First-principles data

r2SCAN+rVV10 run on Ag2HgGeTe3Se [Cm] finished: calculated SOC-corrected minimum direct gap = 0.08 eV
r2SCAN+rVV10 run on monoclinic K3TaI2Cl6 [C2/m, #12] finished: calculated SOC-corrected minimum direct gap = 1.19 eV
r²SCAN run on AuSiP [R3m] finished: calculated SOC-corrected minimum direct gap = 1.06 eV
r2SCAN+rVV10 run on monoclinic yttrium sesquitelluride [C2/m, #12] finished: calculated SOC-corrected minimum direct gap = 1.42 eV
r²SCAN run on trigonal CsTlTeF6 [P3, #143] finished: calculated SOC-corrected minimum direct gap = 4.58 eV
r²SCAN run on monoclinic BiPdO3 [P21/m, #11] finished: calculated SOC-corrected minimum direct gap = 0.63 eV
r²SCAN run on tetragonal K2LiTaO4 [I-4, #82] finished: calculated SOC-corrected minimum direct gap = 4.98 eV
r2SCAN+rVV10 run on Ca2PbSe3 [Immm] finished: calculated SOC-corrected minimum direct gap = 1.76 eV
r2SCAN+rVV10 run on monoclinic SrBi4S7 [Cm, #8] finished: calculated SOC-corrected minimum direct gap = 0.91 eV
r2SCAN+rVV10 run on monoclinic platinum tetrabromide [P2/c, #13] finished: calculated SOC-corrected minimum direct gap = 1.13 eV
r2SCAN+rVV10 run on monoclinic NaPb2BiBr8 [P2/m, #10] finished: calculated SOC-corrected minimum direct gap = 2.02 eV
r²SCAN run on cubic AuAl5S8 [F-43m, #216] finished: calculated SOC-corrected minimum direct gap = 1.72 eV
r²SCAN run on orthorhombic YAgSnS3 [Pnma, #62] finished: calculated SOC-corrected minimum direct gap = 1.85 eV
r²SCAN run on monoclinic NaLi2PaS4 [P2/m, #10] finished: calculated SOC-corrected minimum direct gap = 1.58 eV
r2SCAN+rVV10 run on trigonal RbLiPtCl6 [P312, #149] finished: calculated SOC-corrected minimum direct gap = 2.27 eV
r2SCAN+rVV10 run on monoclinic Ba3PbBi6Se13 [P21/m, #11] finished: calculated SOC-corrected minimum direct gap = 0.46 eV